Si3C2S2 (P-4m2)
functional: r²SCAN+D4
formation energy ΔE_cp relative to the most competing phases: 90 meV/atom

nickel palladium telluride (NiPdTe) (Pnma)
functional: DFT-r2SCAN
remark: with spin-orbit coupling
formation energy ΔE_cp relative to the most competing phases: 31 meV/atom